First-principles data

Crystal & Space group & Theory & Volume of the conventional unit cell [Å³] & Number of formula units Z \\
\hline
As₂CsCuFe & P4/nmm & DFT-r2SCAN & 242.9 & 2 \\